compound & space group & method & states at Fermi level with spin-orbit coupling [per eV per atom] & cohesive energy with spin-orbit coupling [eV/atom] \\
\hline
HfZrZnAl & I$\bar{4}$m2, #119 & r2SCAN & 0.72 & 4.50 \\